Compound  Space group  System  Method  Surface ionization potential (semilocal DFT) [eV]  CBM depth below vacuum (semi-local functional) [eV]
SiTeS  P21/c  (100) surface  r2SCAN+rVV10  5.46  3.73
beryllium carbonate (BeCO3)  I41/acd  (101) slab  r2SCAN+rVV10  9.04  2.41